DFT results

| Compound | Symmetry | Method | Result |
|---|---|---|---|
| PuLa3K3O8 | No. 166 | r2SCAN meta-GGA | hull distance 39 meV per atom; cohesive energy 5.66 eV/atom; density 5.16 g cm⁻³; formation energy per atom including spin-orbit coupling -2.981 eV/atom |
| CuCo3P4O16 | No. 6 | r2SCAN+U | hull distance 82 meV per atom; density 3.78 g cm⁻³ |
| GdLiCl4 | No. 88 | r2SCAN meta-GGA | hull distance 1 meV per atom; cohesive energy 4.22 eV/atom; density 3.68 g cm⁻³ |
| SnLiKAs2 | No. 12 | r2SCAN+rVV10 | hull distance 14 meV per atom; cohesive energy 2.95 eV/atom; density 3.79 g cm⁻³; formation energy per atom including spin-orbit coupling -0.527 eV/atom |
| RhCr4CuSe8 | No. 216 | r2SCAN meta-GGA | hull distance 68 meV per atom; cohesive energy 3.76 eV/atom; density 5.90 g cm⁻³ |
| Th2Te3O11 | P21/c | r2SCAN meta-GGA | hull distance 1 meV per atom; cohesive energy 5.36 eV/atom; density 7.74 g cm⁻³; formation energy per atom including spin-orbit coupling -2.224 eV/atom |
| NiTl2F4 | No. 139 | r2SCAN+U | hull distance 0.0 meV per atom; density 7.83 g cm⁻³; formation energy per atom including spin-orbit coupling -2.052 eV/atom |
| GdYAg2Se4 | Cmm2 | r2SCAN meta-GGA | hull distance 0.0 meV per atom; cohesive energy 4.42 eV/atom; density 6.49 g cm⁻³ |
| Co3ZnO7 | No. 148 | r2SCAN+U | hull distance 168 meV per atom; density 5.27 g cm⁻³ |
| VPtSe4 | No. 8 | r2SCAN+rVV10 | hull distance 49 meV per atom; cohesive energy 4.24 eV/atom; density 7.22 g cm⁻³; formation energy per atom including spin-orbit coupling -0.596 eV/atom |
| Cu2BiF6 | No. 2 | r2SCAN+U | hull distance 74 meV per atom; density 6.22 g cm⁻³; formation energy per atom including spin-orbit coupling -1.966 eV/atom |
| C8H8CuF6N4Sb | P-1 | r2SCAN+rVV10 | hull distance 233 meV per atom; cohesive energy 4.65 eV/atom; density 2.45 g cm⁻³; formation energy per atom including spin-orbit coupling -0.654 eV/atom |